Simulation summary

| compound | space group | method | result |
|---|---|---|---|
| Sc2C | R-3m | DFT-r2SCAN | (ρλ)_max (worst transport axis) 113 ×10⁻¹⁶ Ω m²; spin polarization of the current -25 % |
| Sc3MgIn | Cmcm | DFT-r2SCAN | (ρλ)_max (worst transport axis) 38.1 ×10⁻¹⁶ Ω m²; spin polarization of the current 1 % |
| RhPt₆Al | P4/mmm, no. 123 | DFT-r2SCAN | (ρλ)_max (worst transport axis) 9.91 ×10⁻¹⁶ Ω m²; spin polarization of the current 14 % |
| ZrNi9Al2 | P4/mmm | DFT-r2SCAN | (ρλ)_max (worst transport axis) 32.2 ×10⁻¹⁶ Ω m²; spin polarization of the current 8 % |
| Ba₂SiAsP | Pmmn, no. 59 | r²SCAN+rVV10 | (ρλ)_max (worst transport axis) 508 ×10⁻¹⁶ Ω m² |
| CaRhSbO₆ | P3̄1c, no. 163 | DFT-r2SCAN | (ρλ)_max (worst transport axis) 380 ×10⁻¹⁶ Ω m²; spin polarization of the current -100 % |
| Ba₃Pt | Cmcm, no. 63 | r²SCAN+rVV10 | (ρλ)_max (worst transport axis) 52.7 ×10⁻¹⁶ Ω m² |
| LaIrGa | P6₃/mmc, no. 194 | DFT-r2SCAN | (ρλ)_max (worst transport axis) 14.0 ×10⁻¹⁶ Ω m² |
| ScZrNi2 | Amm2 | DFT-r2SCAN | (ρλ)_max (worst transport axis) 17.5 ×10⁻¹⁶ Ω m² |
| Zr₆NiGa₂ | P6̄2m, no. 189 | DFT-r2SCAN | (ρλ)_max (worst transport axis) 24.6 ×10⁻¹⁶ Ω m²; spin polarization of the current 9 % |
| Mg₂Ni₂Ge | Immm, no. 71 | DFT-r2SCAN | (ρλ)_max (worst transport axis) 27.5 ×10⁻¹⁶ Ω m² |
| BaAg | Pnma | DFT-r2SCAN | (ρλ)_max (worst transport axis) 32.7 ×10⁻¹⁶ Ω m² |
| LaPd2Cu | R-3m | DFT-r2SCAN | (ρλ)_max (worst transport axis) 22.3 ×10⁻¹⁶ Ω m² |
| La₃ScIr₈ | R3m, no. 160 | DFT-r2SCAN | (ρλ)_max (worst transport axis) 33.0 ×10⁻¹⁶ Ω m² |
| Ca2TlN | Cmcm | DFT-r2SCAN | (ρλ)_max (worst transport axis) 602 ×10⁻¹⁶ Ω m² |
| Y₃PtAl₃Ge₂ | P6̄2m, no. 189 | DFT-r2SCAN | (ρλ)_max (worst transport axis) 28.2 ×10⁻¹⁶ Ω m² |
| Mg₈Al₃ | P1̄, no. 2 | DFT-r2SCAN | (ρλ)_max (worst transport axis) 17.4 ×10⁻¹⁶ Ω m² |
| La₃Mg₃Pd₂Pt | P6̄2m, no. 189 | DFT-r2SCAN | (ρλ)_max (worst transport axis) 23.9 ×10⁻¹⁶ Ω m² |
| Mn₇PtN₂ | P4/mmm, no. 123 | DFT-r2SCAN | (ρλ)_max (worst transport axis) 408 ×10⁻¹⁶ Ω m² |
| Sc2Ge | P4/nmm | DFT-r2SCAN | (ρλ)_max (worst transport axis) 37.3 ×10⁻¹⁶ Ω m²; spin polarization of the current -2 % |
| Fe₁₄NiIr | Cmmm, no. 65 | DFT-r2SCAN | (ρλ)_max (worst transport axis) 13.1 ×10⁻¹⁶ Ω m²; spin polarization of the current 54 % |
| Ti₄MnN₂ | Cmcm, no. 63 | DFT-r2SCAN | (ρλ)_max (worst transport axis) 126 ×10⁻¹⁶ Ω m² |
| Ni3Ir | Pmmn | DFT-r2SCAN | (ρλ)_max (worst transport axis) 12.8 ×10⁻¹⁶ Ω m²; spin polarization of the current 55 % |
| PdPtSe₄ | P2/m, no. 10 | r²SCAN+rVV10 | (ρλ)_max (worst transport axis) 33.8 ×10⁻¹⁶ Ω m² |
| V₂Rh₃ | Immm, no. 71 | DFT-r2SCAN | (ρλ)_max (worst transport axis) 19.5 ×10⁻¹⁶ Ω m² |
| Zr₂V₁₇ | R3̄m, no. 166 | DFT-r2SCAN | (ρλ)_max (worst transport axis) 19.2 ×10⁻¹⁶ Ω m²; spin polarization of the current -1 % |
| Cu2NiSnSe4 | C2 | DFT-r2SCAN | (ρλ)_max (worst transport axis) 590 ×10⁻¹⁶ Ω m² |
| La₄Ni₂In₃ | P2/m, no. 10 | DFT-r2SCAN | (ρλ)_max (worst transport axis) 37.7 ×10⁻¹⁶ Ω m² |
| TiIrSn | Pnma, no. 62 | DFT-r2SCAN | (ρλ)_max (worst transport axis) 22.3 ×10⁻¹⁶ Ω m² |
| Sr₃Fe₂GeO₉ | P3̄m1, no. 164 | r²SCAN+U | (ρλ)_max (worst transport axis) 51.9 ×10⁻¹⁶ Ω m²; spin polarization of the current 63 % |
| Ta₃AuN | Cmcm, no. 63 | DFT-r2SCAN | (ρλ)_max (worst transport axis) 23.9 ×10⁻¹⁶ Ω m² |
| Mg2ZrZn | Pmmm | DFT-r2SCAN | (ρλ)_max (worst transport axis) 30.7 ×10⁻¹⁶ Ω m² |